DFT results

AlAs₃Ga₂In₂Sb₂ (Cm) | MACE-MPA-0 (machine-learned potential) | unit cell volume: 564.7 Å³ | number of formula units Z: 2
O₇TiY₂ (P2₁/m) | r2SCAN+rVV10 | unit cell volume: 1146 Å³ | number of atoms in the cell: 80 | volume per atom: 14.32 Å³
AgNa₂Sb (Cmcm) | r²SCAN | conventional cell volume (Z = 4): 419.4 Å³
stibiocolumbite (NbO₄Sb) | GGA-PBEsol | unit-cell volume (Z = 4): 322.6 Å³